monoclinic BaGa2As (space group Cm)
functional: r2SCAN+rVV10
average Ba Bader charge: 1.25 e
average Ga Bader charge: -0.09 e
average As Bader charge: -1.08 e

film of cubic Ti2C(110) on cubic Cu(110)
functional: r2SCAN+rVV10
interface separation energy: 4.12 J/m²
shortest interfacial contact distance: 2.43 Å
contact potential difference V_CPD: -0.909 eV

Pd3Ag (space group Imm2)
functional: DFT (r2SCAN)
spectral width of the hyperbolic regime: 0.00 eV
mean imaginary dielectric constant ε₂ due to interband transitions at wavelengths of 800 to 2500 nm: 38

tetragonal MgGeSb2 (space group I-42d), evaluated at temperature T = 300 K
functional: r2SCAN+rVV10
frequency at which the normalised accumulated lattice thermal conductivity reaches 50%: 30 cm^-1
frequency at which the normalised accumulated lattice thermal conductivity reaches 90%: 69 cm^-1

rhombohedral SnGeTe2 (space group R3m), hole transport
functional: HSE06 + spin-orbit coupling
Seebeck coefficient (1e+18 cm⁻³ doping, 600 K): -80 μV/K
Seebeck coefficient (1e+19 cm⁻³ doping, 600 K): -25 μV/K
Seebeck coefficient (1e+20 cm⁻³ doping, 600 K): 99 μV/K

hexagonal HfZrCS (space group P63mc), bromine at the sulfur position, 1/8 substitution
functional: hybrid DFT (HSE06)
mean density of states in a window of roughly ±0.4 eV centred on EF: 0.214 states/eV per atom

MgSc2CSb (space group P4/mmm)
functional: DFT (PBEsol)
mean atomic volume: 18 Å³ per atom

monoclinic Ba3ScAl2O8 (space group C2/m)
functional: r2SCAN shifted to the HSE06 gap
refractive index n along [010] at λ = 589 nm: 1.87
refractive index (589 nm, 17° from c): 1.95
refractive index at 589 nm for light polarized at 20° to a: 2.48